Computed values

## triclinic SrZnMn(PO4)2 in P-1, triclinic
r²SCAN+U results
electric field gradient (EFG) V_zz at strontium nuclei: -8.24 ×10²¹ V/m²
η_Q(Sr): 0.53
absolute value of eQV_zz/h at the strontium nucleus: 60.8 MHz
frequency of the uppermost Sr NQR line: 9.89 MHz
electric field gradient (EFG) V_zz at zinc nuclei: -5.24 ×10²¹ V/m²
η_Q(Zn): 0.11

## BaFeCd2H8 in P-3m1
DFT (r2SCAN) results
electric field gradient (EFG) V_zz at barium nuclei: -9.24 ×10²¹ V/m²
η_Q(Ba): 0.00
absolute value of eQV_zz/h at the barium nucleus: 52.7 MHz
frequency of the uppermost Ba NQR line: 26.4 MHz
electric field gradient (EFG) V_zz at iron nuclei: -1.62 ×10²¹ V/m²
η_Q(Fe): 0.00